First-principles data

* tetragonal Hf₂Ni [I4/mcm]: DFT (r2SCAN) isochoric molar heat capacity at 50 K 31.2 J/(mol K), isochoric molar heat capacity at 100 K 56.7 J/(mol K), isochoric molar heat capacity at 200 K 69.3 J/(mol K), isochoric molar heat capacity at 298 K 72.3 J/(mol K), isochoric molar heat capacity at 600 K 74.1 J/(mol K), isochoric molar heat capacity at 1000 K 74.7 J/(mol K)
* rhombohedral Sr₃ScCrO₆ [R3̄c]: r²SCAN+U S_vib(50 K) 11 J/(mol K), S_vib(100 K) 53 J/(mol K), S_vib(200 K) 148 J/(mol K), S_vib(298 K) 230 J/(mol K), S_vib(600 K) 400 J/(mol K), S_vib(1000 K) 536 J/(mol K)